Calculated properties

When LuCd3 [Cmcm] is calculated with r²SCAN, the magnetic moment per atom is 0.00 Bohr magnetons per atom. We ran r2SCAN+U on monoclinic Fe3MgO10P2 [C2] and found that its magnetic moment per atom is 0.00 Bohr magnetons per atom. When rhombohedral F6InY [R-3] is calculated with r²SCAN, the magnetic moment per atom is 0.00 Bohr magnetons per atom. We ran r²SCAN on tetragonal O4PaTl [I4_1/a] and found that its magnetic moment per atom is 0.00 Bohr magnetons per atom. When monoclinic CrO6RuSr2 [C2/m] is calculated with r²SCAN, the magnetic moment per atom is 0.00 Bohr magnetons per atom. When orthorhombic FLuSe [Pnma] is calculated with r2SCAN+rVV10, the magnetic moment per atom is 0.00 Bohr magnetons per atom. We ran PBE on Sr2CoSbO6 [P-1] and found that its magnetic moment per atom is 0.00 Bohr magnetons per atom. When hexagonal AgC2Na [P-6m2] is calculated with r²SCAN, the magnetic moment per atom is 0.00 Bohr magnetons per atom. We ran r2SCAN+rVV10 on Li2ZrO3 [C2/m] and found that its magnetic moment per atom is 0.00 Bohr magnetons per atom. We ran r²SCAN on rhombohedral O3PoRa [R3c] and found that its magnetic moment per atom is 0.00 Bohr magnetons per atom. When trigonal K2O7Sn2Ti2 [P-3m1] is calculated with r²SCAN, the magnetic moment per atom is 0.00 Bohr magnetons per atom. When orthorhombic Co2Fe5Ge [Fmmm] is calculated with PBE, the magnetic moment per atom is 1.84 Bohr magnetons per atom.